## IrTe2/monolayer antimonene contact
r²SCAN+rVV10 results
interface distance d: 3.05 angstrom
sheet-induced vacuum level shift: -0.777 eV

## In (101) bonded to Ti-ended Ti2AlC (0001)
r²SCAN+rVV10 results
interface spacing: 2.36 angstrom

## Au (001) bonded to SnO2-ended BaSnO3 (001)
r²SCAN+rVV10 results
interface spacing: 2.19 angstrom

## Ta (110) bonded to BeO (10−10)
r²SCAN+rVV10 results
interface spacing: 2.34 angstrom

## Au (111) bonded to anatase-structured TiO2 (101)
r²SCAN+rVV10 results
interface spacing: 2.33 angstrom

## Os (0001) bonded to rutile-structured SiO2 (110)
r²SCAN+rVV10 results
interface spacing: 1.99 angstrom

## Cu(111) on SnO(001) (litharge structure)
r²SCAN+rVV10 results
interface spacing: 2.29 angstrom

## Nb (110) bonded to TiO2-ended BaTiO3 (001)
r²SCAN+rVV10 results
interface spacing: 1.81 angstrom

## Ni (111) bonded to YPO4 (100)
r²SCAN+rVV10 results
interface spacing: 1.89 angstrom

## RuAl(110) on OsB2(110) (ruthenium diboride structure)
r²SCAN+rVV10 results
interface spacing: 1.73 angstrom

## Pd (001) bonded to polar orthorhombic hafnia-structured HfO2 (210)
r²SCAN+rVV10 results
interface spacing: 1.83 angstrom

## Pt3Sn (111) bonded to InTaO4 (010)
r²SCAN+rVV10 results
interface spacing: 2.09 angstrom

## Mo (110) bonded to CaMoO4 (001)
r²SCAN+rVV10 results
interface spacing: 1.78 angstrom

## W (110) bonded to LiF (001)
r²SCAN+rVV10 results
interface spacing: 2.49 angstrom

## CuZn (110) bonded to MgO (001)
r²SCAN+rVV10 results
interface spacing: 2.70 angstrom

## Ni(001) on HfO2(001) (baddeleyite structure)
r²SCAN+rVV10 results
interface spacing: 1.50 angstrom

## Co(0001) on SrO-ended SrTiO3(001) (cubic perovskite structure)
r²SCAN+rVV10 results
interface spacing: 2.46 angstrom

## W (110) bonded to Ta2O5 (100)
r²SCAN+rVV10 results
interface spacing: 1.62 angstrom

## Zn(0001) on KBr(110) (rock salt structure)
r²SCAN+rVV10 results
interface spacing: 3.12 angstrom

## Mo (110) bonded to rutile-structured SiO2 (100)
r²SCAN+rVV10 results
interface spacing: 1.88 angstrom

## Rh (111) bonded to B-ended TiB2 (0001)
r²SCAN+rVV10 results
interface spacing: 1.91 angstrom

## Pd (111) bonded to LaGaO3 (010)
r²SCAN+rVV10 results
interface spacing: 1.82 angstrom

## Mo (110) bonded to VC (110)
r²SCAN+rVV10 results
interface spacing: 1.59 angstrom

## AgMg (110) bonded to LaAlO3 (10−10)
r²SCAN+rVV10 results
interface spacing: 1.78 angstrom